Computed values

We ran r2SCAN+U shifted to the HSE06 gap on MnF$_2$ (No. 205) and found that its onset of direct absorption at 10 per μm is 6.72 eV, its direct absorption at 589 nm is 0.00 per μm and its efficiency of an ideal solar cell 0.5 μm thick by direct absorption is 0.0 %. When V$_2$Ca$_3$Si$_3$O$_{12}$ (No. 2) is calculated with r2SCAN+U shifted to the HSE06 gap, the onset of direct absorption at 10 per μm is 5.52 eV, the direct absorption at 589 nm is 0.00 per μm and the efficiency of an ideal solar cell 0.5 μm thick by direct absorption is 2.4 %. When FeCuF$_6$ (No. 225) is calculated with r2SCAN+U shifted to the HSE06 gap, the onset of direct absorption at 10 per μm is 3.17 eV, the direct absorption at 589 nm is 0.00 per μm and the efficiency of an ideal solar cell 0.5 μm thick by direct absorption is 2.4 %. We ran r2SCAN+rVV10 shifted to the HSE06 gap on HfPuBr$_6$ (No. 12) and found that its onset of direct absorption at 10 per μm is 0.35 eV, its direct absorption at 589 nm is 1.2 per μm and its efficiency of an ideal solar cell 0.5 μm thick by direct absorption is 5.5 %. We ran r2SCAN shifted to the HSE06 gap on Ag$_4$GeO$_5$ (No. 79) and found that its onset of direct absorption at 10 per μm is 0.82 eV and its efficiency of an ideal solar cell 0.5 μm thick by direct absorption is 15.6 %. We ran r2SCAN shifted to the HSE06 gap on OsBa$_2$OF$_6$ (No. 9) and found that its onset of direct absorption at 10 per μm is 2.45 eV, its direct absorption at 589 nm is 0.00 per μm and its efficiency of an ideal solar cell 0.5 μm thick by direct absorption is 13.4 %. We ran r2SCAN shifted to the HSE06 gap + spin-orbit coupling on U$_3$SrTl$_4$O$_{12}$ (No. 229) and found that its onset of direct absorption at 10 per μm is 3.88 eV, its direct absorption at 589 nm is 0.00 per μm and its efficiency of an ideal solar cell 0.5 μm thick by direct absorption is 2.1 %. We ran r2SCAN shifted to the HSE06 gap on MgCaK$_2$H$_6$ (No. 225) and found that its onset of direct absorption at 10 per μm is 5.26 eV, its direct absorption at 589 nm is 0.00 per μm and its efficiency of an ideal solar cell 0.5 μm thick by direct absorption is 0.0 %. When TiZn$_2$O$_4$ (No. 227) is calculated with r2SCAN shifted to the HSE06 gap, the onset of direct absorption at 10 per μm is 5.45 eV, the direct absorption at 589 nm is 0.00 per μm and the efficiency of an ideal solar cell 0.5 μm thick by direct absorption is 0.0 %. When langbeinite-type Rb$_2$Ca$_2$S$_3$O$_{12}$ is calculated with r2SCAN shifted to the HSE06 gap, the onset of direct absorption at 10 per μm is 8.88 eV, the direct absorption at 589 nm is 0.00 per μm and the efficiency of an ideal solar cell 0.5 μm thick by direct absorption is 0.0 %. We ran r2SCAN shifted to the HSE06 gap on KNbO3 (Pm-3m) and found that its onset of direct absorption at 10 per μm is 3.73 eV, its direct absorption at 589 nm is 0.00 per μm and its efficiency of an ideal solar cell 0.5 μm thick by direct absorption is 0.8 %. We ran r2SCAN+rVV10 shifted to the HSE06 gap on Fr2LiTmAt6 (Fm-3m) and found that its onset of direct absorption at 10 per μm is 3.77 eV, its direct absorption at 589 nm is 0.00 per μm and its efficiency of an ideal solar cell 0.5 μm thick by direct absorption is 1.0 %. When PdBaCl$_5$ (No. 71) is calculated with r2SCAN+rVV10 shifted to the HSE06 gap, the onset of direct absorption at 10 per μm is 1.12 eV and the efficiency of an ideal solar cell 0.5 μm thick by direct absorption is 31.4 %. When MgS (No. 223) is calculated with r2SCAN+rVV10 shifted to the HSE06 gap, the onset of direct absorption at 10 per μm is 5.65 eV, the direct absorption at 589 nm is 0.00 per μm and the efficiency of an ideal solar cell 0.5 μm thick by direct absorption is 0.0 %. We ran r2SCAN shifted to the HSE06 gap on UPa$_3$Cs$_4$O$_{12}$ (No. 229) and found that its onset of direct absorption at 10 per μm is 5.84 eV, its direct absorption at 589 nm is 0.00 per μm and its efficiency of an ideal solar cell 0.5 μm thick by direct absorption is 0.0 %. We ran r2SCAN+rVV10 shifted to the HSE06 gap on LuNaFr$_2$Br$_6$ (No. 225) and found that its onset of direct absorption at 10 per μm is 5.84 eV, its direct absorption at 589 nm is 0.00 per μm and its efficiency of an ideal solar cell 0.5 μm thick by direct absorption is 0.0 %. We ran r2SCAN shifted to the HSE06 gap on Ba$_3$GeO$_5$ (No. 215) and found that its onset of direct absorption at 10 per μm is 6.05 eV, its direct absorption at 589 nm is 0.00 per μm and its efficiency of an ideal solar cell 0.5 μm thick by direct absorption is 0.0 %. We ran r2SCAN+rVV10 shifted to the HSE06 gap on CaNa$_6$I$_8$ (No. 225) and found that its onset of direct absorption at 10 per μm is 5.45 eV, its direct absorption at 589 nm is 0.00 per μm and its efficiency of an ideal solar cell 0.5 μm thick by direct absorption is 0.0 %. We ran r2SCAN+rVV10 shifted to the HSE06 gap on Rb2CaCdCl6 (Fm-3m) and found that its onset of direct absorption at 10 per μm is 6.50 eV, its direct absorption at 589 nm is 0.00 per μm and its efficiency of an ideal solar cell 0.5 μm thick by direct absorption is 0.0 %. We ran r2SCAN shifted to the HSE06 gap on LuAgRb$_2$F$_6$ (No. 225) and found that its onset of direct absorption at 10 per μm is 7.68 eV, its direct absorption at 589 nm is 0.00 per μm and its efficiency of an ideal solar cell 0.5 μm thick by direct absorption is 0.0 %. When Ca$_3$SrCs$_4$Br$_{12}$ (No. 229) is calculated with r2SCAN+rVV10 shifted to the HSE06 gap, the onset of direct absorption at 10 per μm is 6.31 eV, the direct absorption at 589 nm is 0.00 per μm and the efficiency of an ideal solar cell 0.5 μm thick by direct absorption is 0.0 %. When Cs2LiSbBr6 (Fm-3m) is calculated with r2SCAN+rVV10 shifted to the HSE06 gap, the onset of direct absorption at 10 per μm is 3.51 eV, the direct absorption at 589 nm is 0.00 per μm and the efficiency of an ideal solar cell 0.5 μm thick by direct absorption is 1.2 %. When HfNH (No. 216) is calculated with r2SCAN shifted to the HSE06 gap, the onset of direct absorption at 10 per μm is 3.34 eV, the direct absorption at 589 nm is 0.00 per μm and the efficiency of an ideal solar cell 0.5 μm thick by direct absorption is 2.0 %.